{"formula": "B2NP", "sg": "Pmn21, No. 31", "xc": "r2SCAN", "volume of the conventional unit cell [Å³]": 69.25, "number of atoms in the cell": 8}
{"formula": "MgSc2O4", "sg": "Fd-3m", "xc": "SCAN", "unit cell volume (56 atoms) [Å³]": 668.4}
{"formula": "Ti4N", "sg": "Cmmm, No. 65", "xc": "MS-PBEl", "unit cell volume (Z = 2) [Å³]": 147.2}
{"formula": "Heusler Rh2CuSn", "sg": "Fm-3m, No. 225", "xc": "r2SCAN", "volume of the unit cell [Å³]": 233.0, "number of formula units Z": 4}
{"formula": "K4Cu4SeS3", "sg": "Imm2, No. 44", "xc": "PET-MAD-S 1.6 (machine-learned potential)", "unit cell volume [Å³]": 534.1, "number of atoms in the cell": 24}
{"formula": "K3Pm2DySe6", "sg": "C2/m, No. 12", "xc": "r2SCAN+rVV10", "cell volume [Å³]": 707.5, "number of formula units Z": 2}
{"formula": "SnGeSi2O8", "sg": "Immm, No. 71", "xc": "WC", "cell volume V (24 atoms) [Å³]": 227.5}
{"formula": "AgNi", "sg": "P4/mmm, No. 123", "xc": "WC", "unit cell volume [Å³]": 27.12, "number of atoms in the cell": 2}